First-principles data

DFT-r2SCAN predicts that FeNb4Si [P4/mcc] has an orbital-resolved DOS at EF for Nb 4d (eV⁻¹ per Nb atom) of 0.98, an orbital-resolved DOS at EF for Fe 3d (eV⁻¹ per Fe atom) of 0.83 and an orbital-resolved DOS at EF for Si 3p (eV⁻¹ per Si atom) of 0.099.

DFT-r2SCAN predicts that TcCa2LiN4 [Pmn2_1] has a D_calc of 3.26 g/cc.

r2SCAN with HSE06 band edges gives iodine replacing tellurium in ternary skutterudite Co2Ge3Te3 (18f position, fractional coordinates 0.02, 0.18, 0.33, synthesis conditions most favouring the defect) (remark: further charges may be stable) a charge-state +1 formation energy (EF at the VB maximum) of 1.07 eV and a charge-state 0 formation energy (EF at the VB maximum) of 2.15 eV.

r2SCAN+rVV10 gives ordered Hg0.5Cd0.5Te(100) [Pbam] a surface ionization potential of 5.38 eV.

DFT-r2SCAN gives TiPd4Au [Cmme] an orbital-resolved DOS at EF for Ti 3d (eV⁻¹ per Ti atom) of 1.17, an orbital-resolved DOS at EF for Pd 4d (eV⁻¹ per Pd atom) of 0.41 and an orbital-resolved DOS at EF for Au 5d (eV⁻¹ per Au atom) of 0.16.

r2SCAN+U gives Co2GeO3 [P-1] (at T = 300 K) a lattice thermal conductivity along the a axis of 4.7 W m⁻¹ K⁻¹, a b-axis lattice thermal conductivity of 3.7 W m⁻¹ K⁻¹ and a κL along c of 5.4 W m⁻¹ K⁻¹.

r2SCAN+rVV10 with HSE06 band edges gives R-3m Ge4As2Te7(0001) grown on P-1 In4Sn3O12(001) a VBM of Ge4As2Te7 relative to In4Sn3O12 of 3.06 eV and a CBM of Ge4As2Te7 relative to In4Sn3O12 of 0.44 eV.

DFT-r2SCAN predicts that CuCo5Ti4 [P4/mmm] (remark: metallic, and in good metals electrons carry most of the heat) has a bulk-to-shear modulus ratio of 1.71, a compressional wave velocity of 6.42 km/s, a shear-wave speed cs of 3.68 km/s, an average acoustic velocity of 4.09 km/s, a characteristic Debye temperature Θ of 519 K and an amorphous limit of the lattice thermal conductivity of 1.4 W m⁻¹ K⁻¹.

DFT-r2SCAN gives SnPd2Zr2 [P4/mbm] a bulk elastic modulus of 143 GPa.

DFT-r2SCAN predicts that U3MgNa4N8 [R-3m] has a uranium 6d occupation number per atom of 2.1, an occupied U 6d band centre relative to the VBM of -2.78 eV, a uranium 5f occupation number per atom of 2.6, an occupied U 5f band centre relative to the VBM of -1.30 eV, a nitrogen 2p occupation number per atom of 3.9 and an occupied N 2p band centre relative to the VBM of -1.78 eV.

DFT-HSE06 gives FeGdON [Pca2_1] a calculated Eg (direct) of 2.75 eV.

DFT-r2SCAN gives ZrCu2Ge [Cmcm] a heat of formation of -0.38 eV/atom.

r2SCAN+rVV10 with HSE06 band edges predicts that Fm-3m BaO(100) grown on I4_1/amd TiO2(112) has a VBM of BaO relative to TiO2 of 2.97 eV and a CBM of BaO relative to TiO2 of 2.61 eV.

r2SCAN with spin–orbit coupling gives VK3F6 [C2/m] a spin-only magnetisation of 0.14 T.

DFT-r2SCAN predicts that CuSr2PAs [Cmc2_1] has a volume per atom of 26.5 Å3/atom.

DFT-PBEsol gives the (110) surface of CdCN2 [I-42d] (10.3 Å film) a CBM depth below vacuum of 3.79 eV.

AM05 predicts that Al2Ru [I4/mmm] has a reflectance (589 nm) of 45.74 %, a RI at 589 nm of 4.991, a k at 589 nm of 0.950, a RI at 193 nm of 2.223 and a k at 193 nm of 3.074.

rVV10 predicts that C8H4N2S2 [P2_1/c] (at a pressure of 6 GPa) has a lowest ω_opt(Γ) (< 0 if imaginary) of 53.90 cm⁻¹.

r2SCAN+rVV10 gives C6H6FN [Pca2_1] an E_hull of 245 meV/atom, a cohesive energy (E_coh) of 4.92 eV/atom and a D_calc of 1.52 g/cc.

DFT-r2SCAN gives Ag4SF3 [P2/c] a ratio of absorption cross-section to particle volume for a small sphere suspended in water at wavelengths of 400 to 700 nm of 11 μm²/μm³ and a ratio of absorption cross-section to particle volume for a small sphere suspended in water at wavelengths of 700 to 1350 nm of 14 μm²/μm³.

DFT-r2SCAN predicts that GaMn3C [Pm-3m] has a calculated band gap of 0.00 eV.

r2SCAN+rVV10 predicts that Bi3AsTe6 [R3m] has a D_calc of 7.33 g/cc, a signed distance to the hull of all other phases (positive above) of 21 meV/atom and a cohesive energy (E_coh) of 2.75 eV/atom.

r2SCAN shifted to the HSE06 gap gives MgSiAsP [I212121] an index of refraction along a at a wavelength of 589 nm of 3.12, an index of refraction for b-polarized light (589 nm) of 3.12 and a refractive index along the c axis at 589 nm of 3.20.

DFT-r2SCAN predicts that AlAu3Ca4 [Pmm2] has a heat of formation of -0.69 eV/atom.